## Ca2ScHfBi4 in P2/m
r2SCAN+rVV10 results
shear modulus: 25.4 GPa
Young's modulus: 65.5 GPa
Poisson ratio: 0.29
density: 7.98 g/cm³
hydrostatic bulk modulus: 52.0 GPa
universal anisotropy index: 2.2

## Sr2HoNbO6 in I4/m
G₀W₀@r2SCAN results
remark: 4f levels left out
computed excess of the least direct gap over the band gap by G0W0, before the exciton: 0.00 eV

## CdCr₂VO₆ in R3, R3 site ordering, fraction of unlike pairs = 12%
r2SCAN meta-GGA results
density: 5.790 g/cm³
mean distance to the nearest neighbour: 1.952 Å
lattice constant a: 5.132 Å
lattice constant c: 27.41 Å

## Ca₆MgNi₂ in Immm
r2SCAN meta-GGA results
electrons per atom (filled shells, Ni 3d): 9.2
band centre from the Fermi level (filled shells, Ni 3d): -1.41 eV

## tetragonal zirconia-type HfO₂(001)–Al(111) interface
r2SCAN+rVV10 results
spacing: 1.88 Å

## LaNiRhP2 in P4/nmm
r2SCAN meta-GGA results
mean Bader basin volume (La): 19.0 Å³
mean Bader basin volume (Ni): 11.8 Å³
mean Bader basin volume (Rh): 16.6 Å³
mean Bader basin volume (P): 16.4 Å³

## Sr₈AuP₅ in I4̄
r2SCAN+rVV10 results
mean Bader charge (Sr): 1.39 e
mean Bader charge (Au): -1.07 e
mean Bader charge (P): -2.01 e

## TbFe₂Ge₂ in I4/mmm
r2SCAN meta-GGA results
permittivity at 633 nm (ε1): -0.76
permittivity at 633 nm (ε2): 16